Computed values

According to DFT-r2SCAN, Cs2HPO4·2H2O (No. 14) has a F_vib(50 K) of 155 meV atom⁻¹, a F_vib(100 K) of 151 meV atom⁻¹, a F_vib(200 K) of 139 meV atom⁻¹, a F_vib(298 K) of 121 meV atom⁻¹, a F_vib(600 K) of 38 meV atom⁻¹ and a F_vib(1000 K) of -116 meV atom⁻¹.

At the r2SCAN+rVV10 with HSE06 band edges level, a TiN(100) [Fm-3m] contact on PbTiO3(100) [Pm-3m] (remark: this method failed a lab check: a barrier's change between two metals on one substrate) shows an electron barrier height of 0.195 eV and a hole barrier height of 2.51 eV.